{"formula": "VP4O12", "sg": "C2/m", "xc": "r2SCAN+U", "ΔE_hull [meV/atom]": 38, "ρ_calc [g cm⁻³]": 2.27}